With DFT-r2SCAN, we obtain for La4Rh2In5 (P2/m, #10) an imaginary part of the interband dielectric function at 0.5 eV of 87, an imaginary part of the interband dielectric function at 0.75 eV of 53, an imaginary part of the interband dielectric function at 1 eV of 35, an imaginary part of the interband dielectric function at 1.25 eV of 29, an imaginary part of the interband dielectric function at 1.5 eV of 24 and an imaginary part of the interband dielectric function at 2 eV of 16. Calculations on Co5AuS8 (F-43m) with DFT-r2SCAN yield a nearest-neighbour Co–S distance of 2.23 angstrom and a nearest-neighbour Au–S distance of 2.36 angstrom. With DFT-r2SCAN, we obtain for ZrNb2W3 (P4/mmm, #123) a lowest optical phonon frequency at Γ (imaginary shown as negative) of 59.80 cm^-1. Calculations on Zr3C2P (P63/mmc, #194) with PET-MAD-S 1.6 (machine-learned potential) yield a ΔHf of -1.24 eV per atom. With DFT-r2SCAN, we obtain for Sc2AgSe (Cmcm) a reflectance at a wavelength of 450 nm of 35 %, a reflectance at a wavelength of 550 nm of 35 %, a reflectance at a wavelength of 633 nm of 46 % and a reflectance at a wavelength of 650 nm of 49 %. With r2SCAN+rVV10, we obtain for Tb8CrTe13Cl (Cmc21, #36) a magnitude of e²qQ/h at the Cl site of 6.71 MHz and a highest NQR transition frequency for Cl of 3.81 MHz. Calculations on LiCaP (Pnma, #62) (temperature: 300) with self-consistent phonons (a learned potential corrected by r2SCAN, on DFT's structure as the potential relaxed it when warm) yield a lowest static mode wavenumber in the superlattice at 300 K from SCPH using an r2SCAN-corrected machine-learned force field of 76 cm^-1, a static ω of the softest cell-doubling phonon (T = 300 K, SCPH, r²SCAN-corrected ML potential) of 76 cm^-1, a static frequency of the lowest Γ-point optical phonon at 300 K from SCPH with an r2SCAN-corrected potential of 113 cm^-1, an anharmonicity measure σ at 300 K from SCPH with an r2SCAN-corrected potential of 0.206, a volume at 300 K from SCPH with an r2SCAN-corrected machine-learned potential of 19.35 Å^3/atom and a vibrational free energy at 300 K from SCPH with an r2SCAN-corrected potential of 12.4 meV atom⁻¹. With DFT-HSE06, we obtain for Y3Au3Sb4 (I-43d, #220) a calculated smallest direct band-gap energy Eg,dir of 1.11 eV. With DFT-HSE06, we obtain for SrCaTi2N4 (P4mm, #99) a lowest optical phonon frequency at Γ (imaginary shown as negative) of 117.4 cm^-1. With DFT-r2SCAN, we obtain for Cu3Mg2SbO6 (R-3c, #167) a F_vib(50 K) of 67 meV atom⁻¹, a F_vib(100 K) of 65 meV atom⁻¹, a F_vib(200 K) of 55 meV atom⁻¹, a F_vib(298 K) of 38 meV atom⁻¹, a F_vib(600 K) of -50 meV atom⁻¹ and a F_vib(1000 K) of -222 meV atom⁻¹. Calculations on MgIn2SeS2Te (P1, #1) with SevenNet-0 (machine-learned potential) yield a volume per atom of 29.3 Å^3/atom. With r2SCAN+rVV10, we obtain for SrHgAl2Br8 (R-3, #148) a density-of-states mass of conduction electrons of 0.63 m_0, an electron effective density of states (Nc) at 300 K of 1.3e+19 per cm³, a spacing of the two lowest CBs of 0.70 eV, an effective mass (holes) of 9.1 m_0, a hole density-of-states effective mass of 14 m_0 and a Nv at 300 K of 1.3e+21 per cm³. With r2SCAN + SOC, we obtain for n-type conduction in YOF (P21/c, #14) a S (900 K, doping 1e+18 cm⁻³) of -604 μV/K, a S (900 K, doping 1e+19 cm⁻³) of -408 μV/K, a S (900 K, doping 1e+20 cm⁻³) of -229 μV/K and a S (900 K, doping 1e+21 cm⁻³) of -126 μV/K. Calculations on Cu6Zn6Ge (I4/mmm, #139) with DFT-r2SCAN yield a total magnetic moment per atom of 0.00 μB/atom. With DFT-HSE06, we obtain for Ga2VMoO6 (C2/c, #15) a calculated smallest direct band-gap energy Eg,dir of 2.31 eV. With MACE-MPA-0 (machine-learned potential), we obtain for Li2PbSnO4 (P-6m2) a C44 of 35.57 GPa and a Poisson's ratio (Hill) of 0.386.